Calculated properties

BiSbTe (Pnma) by HSE06+SOC → intrinsic electrical conductivity divided by the relaxation time at 300 K 7.1 ×10¹⁸ per Ω m s, intrinsic electrical conductivity divided by the relaxation time at 600 K 13 ×10¹⁸ per Ω m s, intrinsic electrical conductivity divided by the relaxation time at 900 K 20 ×10¹⁸ per Ω m s
Sn2SeTe (Cm), on the lattice of Pb2SeTe by HSE06+BSE → median optical transition energy 2.535 eV
TmAgTe2 (P-42_1m) by r2SCAN+rVV10 → Ag 4d orbital occupancy per atom 9.9, Ag 4d-band center vs. VBM (occupied states) -4.22 eV, Tm 5d orbital occupancy per atom 1.9, Te 5s orbital occupancy per atom 1.7, Te 5s-band center vs. VBM (occupied states) -11.22 eV, Te 5p orbital occupancy per atom 4.6
C22H34MnN6O12 (P-1) by hybrid DFT (HSE06) → computed VBM–CBM gap 2.7 eV